{"compound": "tetragonal CoNi2", "space_group": "I4/mmm", "system": "(001) plane strained biaxially by +1%, remaining dimensions unchanged", "method": "DFT-r2SCAN", "lowest optical phonon at the zone centre (negative if imaginary) [cm⁻¹]": 178.8}
{"compound": "cubic CoPdAs", "space_group": "F-43m", "method": "SOGGA", "lowest optical phonon at the zone centre (negative if imaginary) [cm⁻¹]": 206.5}
{"compound": "orthorhombic TiMo2", "space_group": "Cmcm", "method": "SevenNet-0 (machine-learned potential)", "lowest optical phonon at the zone centre (negative if imaginary) [cm⁻¹]": 93.47}
{"compound": "rhombohedral CdIn4Bi4S", "space_group": "R3m", "method": "DFT-PBEsol", "lowest optical phonon at the zone centre (negative if imaginary) [cm⁻¹]": 17.42}